First-principles data

| crystal | symmetry | case | theory | remark | result |
|---|---|---|---|---|---|
| tetragonal KNaGdTaO5 | P4/nmm, No. 129 | - | DFT (r2SCAN) | - | vibrational contribution to the entropy at 50 K 21.6 J/(mol K); vibrational contribution to the entropy at 100 K 67.5 J/(mol K); vibrational contribution to the entropy at 200 K 152.1 J/(mol K); vibrational contribution to the entropy at 298 K 219.6 J/(mol K); vibrational contribution to the entropy at 600 K 358.2 J/(mol K); vibrational contribution to the entropy at 1000 K 468.0 J/(mol K) |
| Zr4TiGa | P4/mmm | - | PBEsol+DMFT | - | γ 18.108 mJ/(mol K²) |
| NiCu3 | P-6m2 | - | PBEsol+DMFT | - | γ 7.876 mJ/(mol K²) |
| orthorhombic ZrPdIn2 | Cmcm, No. 63 | (001) surface plane, 3.5 Å slab | PBEsol+DMFT | - | γ 17.292 mJ/(mol K²) |
| rhombohedral Ba2MgAg6Al | R-3m, No. 166 | - | DFT (r2SCAN) | - | formation energy relative to the convex hull 89 meV per atom; cohesive energy (E_coh) 2.83 eV per atom; density of states at the Fermi level 0.48 per eV per atom; unrenormalised electronic heat capacity coefficient 11.3 mJ/(mol K²); crystal density 6.21 g/cm³ |
| glassy As30Te26Sb24Se20 | - | - | r2SCAN+rVV10 | a learned potential made the glass | vibrational entropy at 300 K 5.46 k_B per atom; zero-point energy 21.7 meV per atom |
| orthorhombic Mn3Ni2RhP3 | Amm2, No. 38 | - | DFT (r2SCAN) | - | formation energy relative to the convex hull 14 meV per atom; cohesive energy (E_coh) 4.51 eV per atom; density of states at the Fermi level 0.34 per eV per atom; unrenormalised electronic heat capacity coefficient 7.20 mJ/(mol K²); crystal density 7.09 g/cm³ |
| triclinic CoAuF6 | P-1, No. 2 | - | r2SCAN+U+rVV10 | - | Cv (T = 50 K) 40.0 J/(mol K); Cv (T = 100 K) 87.2 J/(mol K); Cv (T = 200 K) 139.2 J/(mol K); Cv (T = 298 K) 164.0 J/(mol K); Cv (T = 600 K) 188.8 J/(mol K); Cv (T = 1000 K) 195.2 J/(mol K) |